{"formula": "trigonal Ba₂CaS₃", "sg": "P-3m1", "xc": "PET-OMAD-S (machine-learned potential)", "unit cell volume [Å³]": 171.0, "number of atoms in the cell": 6}